CaLuBe2B2 (space group P-6m2) was studied in DFT-r2SCAN, where its net moment equals 0.19 μB/formula unit.

Within PBE+D3(BJ), vanadium diselenide (space group P-3m1) (remark: not the ground state; doubtful) is found to have a total magnetic moment of 0.50 μB per formula unit.